Simulation summary

PET-OMat-S (machine-learned potential) predicts that Fe2Pt2CoNi2 (space group C2/m) has an enthalpy of formation of -0.12 eV/atom.
r²SCAN predicts that Y₃AlTe₆ (space group R3̄) has an enthalpy of formation of -1.34 eV/atom.
GGA-PBEsol predicts that Fe3Co4Sn2 (space group P-3m1) has an enthalpy of formation of 0.00 eV/atom.
HSE gives La3In2 (space group I4/mmm) an enthalpy of formation of -0.45 eV/atom.